Computed values

Q: What does r²SCAN give for K2Ag3S2I (space group R-3m)?
A: The magnetic moment is 0.00 μB per formula unit.

Task: estimate the r²SCAN result for trigonal lanthanum gold cadmium phosphide LaAuCdP₂ (space group P3m1, trigonal).
Answer: total spin moment per formula unit 0.00 μB

Q: What does r2SCANh give for monoclinic bismuth scandium oxide BiScO₄ (space group P2/c, monoclinic)?
A: The magnetic moment is 0.00 μB/formula unit.

Q: What does r2SCAN+rVV10 give for Cs2AlBrF4 (space group P4/mmm)?
A: The net moment per formula unit is 0.00 μB.